DFT results

Compound	Space group	Functional	Computed band gap [eV]
Al5GaPBi2Sb3	Cm	r²SCAN	0.55
orthorhombic NiRhAs	Pnma, orthorhombic	HSE	0.00
cubic NiGaAs	F4̄3m, cubic	r²SCAN	0.00
tetragonal LaYAl₂	P4/mmm, tetragonal	r2SCAN+rVV10	0.00
trigonal strontium magnesium tantalate	P3̄m1, trigonal	GW (G0W0 from r2SCAN)	5.60
trigonal Sr₂SnTe₃	P3̄m1, trigonal	evGW0@PBEsol	2.05
tetragonal CaZrCu₂	P4/mmm, tetragonal	HSE	0.00
rhombohedral SrCa₃Ag₆In₂	R3m, rhombohedral	r²SCAN	0.00
hexagonal NaCe₃GeS₇	P6₃, hexagonal	HSE	2.89
triclinic MnVWO₆	P1̄, triclinic	HSE	2.64
triclinic C₁₀H₁₂N₂O₂S	P1̄, triclinic	HSE	4.36
trigonal CoIr₂	P3̄m1, trigonal	r²SCAN	0.00